Simulation summary

We ran r²SCAN on Sr4RhPt (space group C2/c) and found that its current spin polarization P (majority minus minority) is 0.00 %, its minimum directional plasma frequency is 1.78 eV, its ħω_p (largest principal component) is 2.87 eV, its ρλ product is 38.6 10⁻¹⁶ Ω m², its resistivity times electron mean free path along the axis where the product is smallest is 25.6 10⁻¹⁶ Ω m² and its ρ0λ along the worst transport axis is 59.7 10⁻¹⁶ Ω m². We ran r²SCAN on the Ca₅Ga₃ (001) surface (space group I4/mcm) (top layer half a layer of Ga, then 2 Ca) and found that its E_vac − EF is 3.18 eV. When CoGa₂Se₄ (space group I4̄2m) (constrained to the MnGa₂Se₄ lattice) is calculated with LDA, the computed band gap Eg is 0.00 eV. When Zn₄SSeTe₂ (space group Cm) (uniaxial strain ε = +1.5% along [010]) is calculated with Stillinger-Weber (force field), the mean atomic volume is 25.1 Å3/atom.